Simulation summary

Q: What does PBEsol+DMFT at 600 K with a fixed double counting, paramagnetic give for Re6MnB3 (P63mc) (double counting: fixed, kelvin: 600)?
A: The Eg (DMFT, paramagnetic) is 0.0 eV, the DMFT quasiparticle mass enhancement m*/mb is 1.40, the electronic specific heat coefficient γ per formula unit from dynamical mean-field theory is 19.9 mJ/(mol K²), the maximum persistent local magnetic moment along one axis in the paramagnetic state (DMFT) is 0.90 Bohr magnetons and the maximum DMFT instantaneous local moment √⟨m_z²⟩ is 2.14 Bohr magnetons.